First-principles data

1:2 ordered perovskite Ba<sub>3</sub>MgTa<sub>2</sub>O<sub>9</sub>, n-type conduction by r2SCAN+SOC -> Seebeck coefficient at 600 K and a carrier concentration of 1e+18 cm⁻³ -623 μV/K, Seebeck coefficient at 600 K and a carrier concentration of 1e+19 cm⁻³ -427 μV/K, Seebeck coefficient at 600 K and a carrier concentration of 1e+20 cm⁻³ -250 μV/K, Seebeck coefficient at 600 K and a carrier concentration of 1e+21 cm⁻³ -127 μV/K
wurtzite GaN (P63mc), P on N's site next to interstitial H by HSE (remark: shallow levels aren't counted) -> highest stable charge state 1 e, q<sub>min</sub> (most negative stable charge) -1 e
ScRh3Zn2 (P-3m1) by r²SCAN -> rigidity modulus 73.6 GPa, Young's modulus (Y) 194 GPa, Poisson coefficient 0.32, D<sub>calc</sub> 9.41 g cm⁻³, bulk modulus 176 GPa, universal anisotropy factor A<sub>U</sub> 0.31
Zn2Be3Si5N10 (Pna21) by HSE -> calculated minimum direct band gap 6.29 eV, D<sub>calc</sub> 4.00 g cm⁻³